Simulation summary

At the r²SCAN level, Cr2GaCsO8 in C2/m, no. 12 shows a unit cell volume (Z = 2) of 397.4 Å³.

According to MS-B86bl, In4Ga2AsSb5 in Pmm2, no. 25 has a unit cell volume (Z = 1) of 388.0 Å³.

According to r2SCAN+SOC, Hf6Mo2WPd3 in Cmmm has a unit cell volume (24 atoms) of 433.7 Å³.

At the optB88-vdW level, AlZn3Ba in I4mm, no. 107 shows a unit cell volume (Z = 2) of 223.7 Å³.